First-principles data

- LiPd₂Sn intermetallic [Fm3̄m]: MS2 cell volume V 245.2 Å³, number of atoms in the cell 16
- Al₂TeS₂ [Cmc2₁]: r2SCAN+rVV10 cell volume V 505.8 Å³, number of atoms in the cell 20, volume per atom 25.29 Å³
- Hf₂Pt₂GaBi intermetallic [Fdd2]: PET-OMat-S (machine-learned potential) unit cell volume (Z = 8) 1028 Å³
- Ga₂O₃ (gallium oxide) [R3̄]: DFT-LDA cell volume (hexagonal axes) 305.8 Å³, number of formula units Z 6, volume per atom 10.19 Å³
- Ga₂SeS [P3m1]: SevenNet-0+D3(BJ) (machine-learned potential) unit cell volume 183.9 Å³, number of atoms in the cell 8
- Ba₂Cd intermetallic [I4/mmm]: DFT (PBEsol) cell volume V 262.8 Å³, number of atoms in the cell 6
- Nb₂Ta₂CN₃ [P3m1]: DFT (PBEsol) volume of the conventional unit cell 86.78 Å³, number of formula units Z 1
- Y5N4 [P-1]: r2SCAN meta-GGA cell volume (18 atoms) 298.8 Å³, volume per atom 16.60 Å³
- Ag₂B (silver boride) [Immm]: PET-MAD-S 1.6 (machine-learned potential) unit cell volume (6 atoms) 88.03 Å³
- Nb₅MnIr₄ intermetallic [P4/mmm]: PET-OMat-S (machine-learned potential) conventional cell volume 158.8 Å³, number of formula units Z 1, volume per atom 15.88 Å³
- MoIr3 [P63/mmc]: r2SCAN-L unit cell volume 117.4 Å³, number of formula units Z 2, volume per atom 14.67 Å³
- CoRuAl₂ intermetallic [P4/mmm]: PET-OMAD-S (machine-learned potential) cell volume V 49.07 Å³, number of formula units Z 1